Task: estimate the DFT (LDA) result for MgTiRhAl (F-43m).
Answer: elastic stiffness coefficient c44 110.2 GPa, Poisson's ratio (Voigt–Reuss–Hill average) 0.302, polycrystalline longitudinal sound velocity 6.448 km s⁻¹, transverse acoustic velocity vT in polycrystalline form 3.432 km s⁻¹ and Debye temperature ΘD from the average sound velocity 468.4 K

Q: What does DFT-r2SCAN give for Fe2MnGeN (I4/mcm) (remark: not the ground state; doubtful)?
A: The elastic stiffness coefficient c44 is 4.88 GPa, the Poisson's ratio (Voigt–Reuss–Hill average) is 0.417, the polycrystalline longitudinal sound velocity is 5.158 km s⁻¹, the transverse acoustic velocity vT in polycrystalline form is 1.944 km s⁻¹ and the Debye temperature ΘD from the average sound velocity is 288.9 K.

Task: estimate the PET-OMAD-S (machine-learned potential) result for PbSn2Se2Te (P3m1).
Answer: elastic stiffness coefficient c44 41.70 GPa, Poisson's ratio (Voigt–Reuss–Hill average) 0.287, polycrystalline longitudinal sound velocity 3.303 km s⁻¹, transverse acoustic velocity vT in polycrystalline form 1.804 km s⁻¹ and Debye temperature ΘD from the average sound velocity 196.0 K

Q: What does SevenNet-0 (machine-learned potential) give for Ti4Ru (R-3m)?
A: The elastic stiffness coefficient c44 is 18.58 GPa, the Poisson's ratio (Voigt–Reuss–Hill average) is 0.429, the polycrystalline longitudinal sound velocity is 5.377 km s⁻¹, the transverse acoustic velocity vT in polycrystalline form is 1.895 km s⁻¹ and the Debye temperature ΘD from the average sound velocity is 253.9 K.

Q: What does PET-OMat-S (machine-learned potential) give for Zr4MnCu (P4/mmm)?
A: The elastic stiffness coefficient c44 is 17.33 GPa, the Poisson's ratio (Voigt–Reuss–Hill average) is 0.384, the polycrystalline longitudinal sound velocity is 4.458 km s⁻¹, the transverse acoustic velocity vT in polycrystalline form is 1.933 km s⁻¹ and the Debye temperature ΘD from the average sound velocity is 244.2 K.

Task: estimate the SevenNet-l3i5 (machine-learned potential) result for Ru3NiGa4 (R-3m).
Answer: elastic stiffness coefficient c44 36.07 GPa, Poisson's ratio (Voigt–Reuss–Hill average) 0.407, polycrystalline longitudinal sound velocity 4.902 km s⁻¹, transverse acoustic velocity vT in polycrystalline form 1.944 km s⁻¹ and Debye temperature ΘD from the average sound velocity 274.9 K

Q: What does SevenNet-0 (machine-learned potential) give for ScZn2NiB (P4/mmm)?
A: The elastic stiffness coefficient c44 is 34.98 GPa, the Poisson's ratio (Voigt–Reuss–Hill average) is 0.345, the polycrystalline longitudinal sound velocity is 6.200 km s⁻¹, the transverse acoustic velocity vT in polycrystalline form is 3.012 km s⁻¹ and the Debye temperature ΘD from the average sound velocity is 424.5 K.

Task: estimate the PET-OMat-S (machine-learned potential) result for Ca2Pd (I4/mcm).
Answer: elastic stiffness coefficient c44 14.84 GPa, Poisson's ratio (Voigt–Reuss–Hill average) 0.279, polycrystalline longitudinal sound velocity 4.040 km s⁻¹, transverse acoustic velocity vT in polycrystalline form 2.237 km s⁻¹ and Debye temperature ΘD from the average sound velocity 245.3 K

Task: estimate the MACE-MPA-0 (machine-learned potential) result for GdSnN (P4/nmm).
Answer: elastic stiffness coefficient c44 6.78 GPa, Poisson's ratio (Voigt–Reuss–Hill average) 0.314, polycrystalline longitudinal sound velocity 2.600 km s⁻¹, transverse acoustic velocity vT in polycrystalline form 1.353 km s⁻¹ and Debye temperature ΘD from the average sound velocity 160.2 K

Task: estimate the MACE-MPA-0 (machine-learned potential) result for MgCdZnS3 (P63mc).
Answer: elastic stiffness coefficient c44 15.82 GPa, Poisson's ratio (Voigt–Reuss–Hill average) 0.345, polycrystalline longitudinal sound velocity 4.814 km s⁻¹, transverse acoustic velocity vT in polycrystalline form 2.339 km s⁻¹ and Debye temperature ΘD from the average sound velocity 274.3 K

Task: estimate the PET-MAD-S 1.6+D3(BJ) (machine-learned potential) result for Ba2SrNAs (P4/mmm).
Answer: elastic stiffness coefficient c44 30.11 GPa, Poisson's ratio (Voigt–Reuss–Hill average) 0.231, polycrystalline longitudinal sound velocity 4.121 km s⁻¹, transverse acoustic velocity vT in polycrystalline form 2.436 km s⁻¹ and Debye temperature ΘD from the average sound velocity 261.2 K

Task: estimate the SevenNet-l3i5 (machine-learned potential) result for YCo2NiGa4 (R-3m).
Answer: elastic stiffness coefficient c44 38.15 GPa, Poisson's ratio (Voigt–Reuss–Hill average) 0.355, polycrystalline longitudinal sound velocity 4.527 km s⁻¹, transverse acoustic velocity vT in polycrystalline form 2.145 km s⁻¹ and Debye temperature ΘD from the average sound velocity 290.9 K

Q: What does MACE-MPA-0 (machine-learned potential) give for OsAgO4 (I-4) (remark: doubtful: it relaxed to a cell whose proportions differ from the given one's by over 8%)?
A: The elastic stiffness coefficient c44 is 8.27 GPa, the Poisson's ratio (Voigt–Reuss–Hill average) is 0.352, the polycrystalline longitudinal sound velocity is 1.989 km s⁻¹, the transverse acoustic velocity vT in polycrystalline form is 0.949 km s⁻¹ and the Debye temperature ΘD from the average sound velocity is 111.1 K.

Task: estimate the PET-OMAD-S (machine-learned potential) result for Pb4CdS5 (R-3m).
Answer: elastic stiffness coefficient c44 35.54 GPa, Poisson's ratio (Voigt–Reuss–Hill average) 0.324, polycrystalline longitudinal sound velocity 3.432 km s⁻¹, transverse acoustic velocity vT in polycrystalline form 1.752 km s⁻¹ and Debye temperature ΘD from the average sound velocity 201.5 K

Task: estimate the PET-OMat-S (machine-learned potential) result for Mg2Hg2S3Se (R3m).
Answer: elastic stiffness coefficient c44 14.57 GPa, Poisson's ratio (Voigt–Reuss–Hill average) 0.349, polycrystalline longitudinal sound velocity 3.773 km s⁻¹, transverse acoustic velocity vT in polycrystalline form 1.819 km s⁻¹ and Debye temperature ΘD from the average sound velocity 205.9 K

Task: estimate the PET-OMat-S (machine-learned potential) result for Pb3Ge2Si (P3m1).
Answer: elastic stiffness coefficient c44 21.80 GPa, Poisson's ratio (Voigt–Reuss–Hill average) 0.253, polycrystalline longitudinal sound velocity 3.275 km s⁻¹, transverse acoustic velocity vT in polycrystalline form 1.882 km s⁻¹ and Debye temperature ΘD from the average sound velocity 194.8 K